Calculated properties

Task: estimate the HSE06 result for BaFeN2 (C2/c).
Answer: computed direct band gap 1.23 eV

Task: estimate the HSEsol result for Al substituting for Ge (next to 2 Ge, 3 Si and 5 W) in W4MoGe5Si5 (P1) (1 in 10).
Answer: average DOS within approximately ±0.4 eV of the Fermi level 0.162 states/eV per atom